Computed values

Q: What does r²SCAN with HSE06's shift give for amorphous Bi39Pb24Te37 oxide (remark: a learned potential made the glass)?
A: The calculated optical band gap E<sub>g</sub> from the Tauc plot is 3.27 eV and the index of refraction (n) for 633 nm light is 2.326.

Q: What does r²SCAN with HSE06's shift give for amorphous Si15Ge6Se54Te25 (remark: a learned potential made the glass; this method failed a lab check: Tauc gap, between like materials)?
A: The calculated optical band gap E<sub>g</sub> from the Tauc plot is 1.263 eV.

Q: What does r²SCAN with HSE06's shift give for amorphous As<sub>0.39</sub>Te<sub>0.34</sub>S<sub>0.27</sub> (remark: a learned potential made the glass; this method failed a lab check: Tauc gap, between like materials)?
A: The calculated optical band gap E<sub>g</sub> from the Tauc plot is 0.983 eV.

Q: What does r²SCAN with HSE06's shift give for amorphous Bi<sub>0.59</sub>Hf<sub>0.22</sub>Nb<sub>0.19</sub>O<sub>1.8</sub> (remark: a learned potential made the glass)?
A: The calculated optical band gap E<sub>g</sub> from the Tauc plot is 3.702 eV and the index of refraction (n) for 633 nm light is 2.306.

Task: estimate the r²SCAN with HSE06's shift result for amorphous Te<sub>0.75</sub>In<sub>0.14</sub>Ge<sub>0.11</sub> (remark: a learned potential made the glass; this method failed a lab check: Tauc gap, between like materials).
Answer: calculated optical band gap E<sub>g</sub> from the Tauc plot 0.643 eV

Q: What does r²SCAN with HSE06's shift give for amorphous Ta<sub>0.57</sub>La<sub>0.43</sub>O<sub>2.07</sub> (remark: a learned potential made the glass)?
A: The calculated optical band gap E<sub>g</sub> from the Tauc plot is 5.02 eV and the index of refraction (n) for 633 nm light is 2.053.

Task: estimate the r²SCAN with HSE06's shift result for amorphous Ge<sub>0.5</sub>Se<sub>0.33</sub>As<sub>0.17</sub> (remark: a learned potential made the glass; this method failed a lab check: Tauc gap, between like materials).
Answer: calculated optical band gap E<sub>g</sub> from the Tauc plot 0.443 eV

Q: What does r²SCAN with HSE06's shift give for amorphous Nb<sub>0.58</sub>Zr<sub>0.42</sub>O<sub>2.29</sub> (remark: a learned potential made the glass)?
A: The calculated optical band gap E<sub>g</sub> from the Tauc plot is 4.329 eV and the index of refraction (n) for 633 nm light is 2.177.